Simulation summary

- La5Ti2O12 [C2/m, monoclinic]: r2SCAN La 5d projected DOS at the Fermi level (states/eV per La atom) 0.032, La 4f projected DOS at the Fermi level (states/eV per La atom) 0.043, Ti 3d projected DOS at the Fermi level (states/eV per Ti atom) 0.018, O 2p projected DOS at the Fermi level (states/eV per O atom) 0.60